Simulation summary

Task: estimate the PET-OMat-S (machine-learned potential) result for cubic intermetallic BaPt4Cd [F-43m].
Answer: cell volume 483.2 Å³, number of formula units Z 4 and volume per atom 20.13 Å³

Task: estimate the r²SCAN result for orthorhombic Nb2GeB3 [Cmcm].
Answer: volume of the conventional unit cell 261.6 Å³, number of formula units Z 4 and volume per atom 10.90 Å³

Task: estimate the LDA result for orthorhombic Zr2SSeTe2 [Imm2].
Answer: unit-cell volume (12 atoms) 326.5 Å³

Q: What does HSE06 give for trigonal Os3As2 (osmium arsenide) [P-3m1]?
A: The volume of the unit cell is 76.46 Å³ and the number of formula units Z is 1.